1. orthorhombic CZTS (Cu2ZnSnS4) (space group Pmn21), antimony dopant on a tin site (Sb(Sn)): r2SCAN with HSE06 band edges unpaired-electron count n_unp at a net charge of +1 0.00, unpaired-electron count n_unp at a net charge of 0 1, unpaired-electron count n_unp at a net charge of -1 0.00
2. ZnGaON (space group Pca21), Ni on Zn's site: r2SCAN with HSE06 band edges (remark: further charges may be stable) unpaired-electron count n_unp at a net charge of +1 3, unpaired-electron count n_unp at a net charge of 0 2
3. monoclinic HKO8P2Zr (space group P2/c), barium dopant on a potassium site (Ba(K)), site multiplicity 2, Wyckoff letter e, coordinates 0 0.02 0.25: r2SCAN with HSE06 band edges (remark: further charges may be stable) unpaired-electron count n_unp at a net charge of +1 0.00, unpaired-electron count n_unp at a net charge of 0 1
4. triclinic Ba3Nb2O18P4 (space group P-1), oxygen monovacancy (V(O)), lattice site 2i, frac. coords [0.05, 0.19, 0.22]: r2SCAN with HSE06 band edges (remark: further charges may be stable) unpaired-electron count n_unp at a net charge of +2 0.00, unpaired-electron count n_unp at a net charge of +1 1, unpaired-electron count n_unp at a net charge of 0 0.00, unpaired-electron count n_unp at a net charge of -1 1
5. monoclinic O4Y2Zn (space group C2/m), magnesium dopant on an yttrium site (Mg(Y)), lattice site 4i, frac. coords [0.11, 0, 0.45]: r2SCAN with HSE06 band edges unpaired-electron count n_unp at a net charge of +1 0.00, unpaired-electron count n_unp at a net charge of 0 1, unpaired-electron count n_unp at a net charge of -1 0.00
6. 3C-SiC (space group F-43m), Cu on Si's site: r2SCAN with HSE06 band edges unpaired-electron count n_unp at a net charge of +1 0.00, unpaired-electron count n_unp at a net charge of 0 3, unpaired-electron count n_unp at a net charge of -1 2, unpaired-electron count n_unp at a net charge of -2 1
7. monoclinic AlGaTe3 (space group Cc), gallium monovacancy (V(Ga)): r2SCAN+rVV10 with HSE06 band edges unpaired-electron count n_unp at a net charge of +1 0.00, unpaired-electron count n_unp at a net charge of 0 1, unpaired-electron count n_unp at a net charge of -1 0.00, unpaired-electron count n_unp at a net charge of -2 1, unpaired-electron count n_unp at a net charge of -3 0.00
8. tetragonal I2K2ORb2 (space group I4/mmm), oxygen monovacancy (V(O)): r2SCAN+rVV10 with HSE06 band edges (remark: further charges may be stable) unpaired-electron count n_unp at a net charge of +2 0.00, unpaired-electron count n_unp at a net charge of +1 1, unpaired-electron count n_unp at a net charge of 0 0.00
9. GeAs2O4 (space group P21/c), N on O's site, site 4e at 0.17 0.23 0.81: r2SCAN with HSE06 band edges unpaired-electron count n_unp at a net charge of +1 0.00, unpaired-electron count n_unp at a net charge of 0 1, unpaired-electron count n_unp at a net charge of -1 0.00
10. chalcopyrite magnesium germanium phosphide, phosphorus monovacancy (V(P)): r2SCAN with HSE06 band edges (remark: further charges may be stable) unpaired-electron count n_unp at a net charge of +3 0.00, unpaired-electron count n_unp at a net charge of +1 0.00, unpaired-electron count n_unp at a net charge of 0 1, unpaired-electron count n_unp at a net charge of -1 0.00
11. tetragonal AgAl2CuTe4 (space group I-4), fluorine dopant on a tellurium site (F(Te)): r2SCAN+rVV10 with HSE06 band edges unpaired-electron count n_unp at a net charge of +1 0.00, unpaired-electron count n_unp at a net charge of -1 0.00, unpaired-electron count n_unp at a net charge of -2 1
12. tetragonal lutetium tantalate (LuTaO4) (space group I41/a), chlorine dopant on an oxygen site (Cl(O)): r2SCAN with HSE06 band edges (remark: further charges may be stable) unpaired-electron count n_unp at a net charge of +1 0.00, unpaired-electron count n_unp at a net charge of 0 1
13. monoclinic CuInMgTe3 (space group Cm), manganese dopant on a magnesium site (Mn(Mg)): r2SCAN+rVV10 with HSE06 band edges unpaired-electron count n_unp at a net charge of 0 5
14. BaCN2 (space group R-3c), Ba vacancy: r2SCAN with HSE06 band edges (remark: further charges may be stable; By its imaginary polar vibration the perfect crystal would distort at 0 K, and these numbers are for the undistorted form) unpaired-electron count n_unp at a net charge of -1 1, unpaired-electron count n_unp at a net charge of -2 0.00
15. orthorhombic AsCsSe2 (space group Pbca), germanium dopant on an arsenic site (Ge(As)): r2SCAN+rVV10 with HSE06 band edges unpaired-electron count n_unp at a net charge of +1 0.00, unpaired-electron count n_unp at a net charge of 0 1, unpaired-electron count n_unp at a net charge of -1 0.00
16. monoclinic Ag2CdGeSe2Te2 (space group C2), antimony dopant on a germanium site (Sb(Ge)): r2SCAN+rVV10 with HSE06 band edges unpaired-electron count n_unp at a net charge of +1 0.00, unpaired-electron count n_unp at a net charge of 0 1
17. monoclinic Ca2Li4MgN6Si2 (space group C2/m), chromium dopant on a magnesium site (Cr(Mg)): r2SCAN with HSE06 band edges (remark: further charges may be stable) unpaired-electron count n_unp at a net charge of +3 1, unpaired-electron count n_unp at a net charge of +2 2, unpaired-electron count n_unp at a net charge of +1 3, unpaired-electron count n_unp at a net charge of 0 4
18. tetragonal AgCu2Se4Ta (space group P-42m), tantalum-on-copper antisite defect (Ta(Cu)): r2SCAN+rVV10 with HSE06 band edges unpaired-electron count n_unp at a net charge of +2 0.00, unpaired-electron count n_unp at a net charge of +1 1, unpaired-electron count n_unp at a net charge of 0 0.00, unpaired-electron count n_unp at a net charge of -1 1
19. triclinic B10O21Pb6 (space group P-1), lead self-interstitial (Pb(i)): r2SCAN with HSE06 band edges unpaired-electron count n_unp at a net charge of +2 0.00, unpaired-electron count n_unp at a net charge of +1 1, unpaired-electron count n_unp at a net charge of 0 0.00, unpaired-electron count n_unp at a net charge of -1 1, unpaired-electron count n_unp at a net charge of -2 0.00
20. tetragonal BaLa2S5Zn (space group I4/mcm), vanadium dopant on a zinc site: r2SCAN with HSE06 band edges (remark: further charges may be stable) unpaired-electron count n_unp at a net charge of +3 0.00, unpaired-electron count n_unp at a net charge of +2 1, unpaired-electron count n_unp at a net charge of +1 2, unpaired-electron count n_unp at a net charge of 0 3
21. beta-mercury sulfide (space group F-43m), phosphorus dopant on a sulfur site (P(S)): r2SCAN+rVV10 with HSE06 band edges (remark: further charges may be stable) unpaired-electron count n_unp at a net charge of +2 1, unpaired-electron count n_unp at a net charge of +1 0.00, unpaired-electron count n_unp at a net charge of -1 0.00
22. YAG (YAG) (space group Ia-3d), iron dopant on an yttrium site (Fe(Y)): r2SCAN with HSE06 band edges unpaired-electron count n_unp at a net charge of +1 4, unpaired-electron count n_unp at a net charge of 0 5, unpaired-electron count n_unp at a net charge of -1 4
23. Ag7PS6 (space group P213), interstitial S: r2SCAN with HSE06 band edges (remark: further charges may be stable) unpaired-electron count n_unp at a net charge of +1 1, unpaired-electron count n_unp at a net charge of 0 0.00, unpaired-electron count n_unp at a net charge of -2 0.00
24. cubic BeCd3Se4 (space group P-43m), selenium-on-cadmium antisite defect (Se(Cd)): r2SCAN+rVV10 with HSE06 band edges unpaired-electron count n_unp at a net charge of +2 0.00, unpaired-electron count n_unp at a net charge of +1 1, unpaired-electron count n_unp at a net charge of 0 0.00, unpaired-electron count n_unp at a net charge of -2 0.00